First-principles data

TlLa₃O₆ (Cmc2₁, No. 36) by DFT (r2SCAN) -> electron effective mass for density of states calculations 0.72 m_e, Nc at room temperature 1.5e+19 per cm³, energy distance from the lowest conduction band to the next 1.53 eV, mh* 4.3 m_e, density-of-states mass md* for holes 6.8 m_e, effective density of states at the valence band edge at room temperature 4.5e+20 per cm³
La₂PdAgGe₂ (P6̄m2, No. 187) by DFT (r2SCAN) -> shear modulus G 34.4 GPa, Young's modulus of elasticity 90.7 GPa, Poisson coefficient 0.32, D_calc 7.42 g/cm³, bulk modulus of elasticity 80.3 GPa, universal elastic anisotropy index 0.17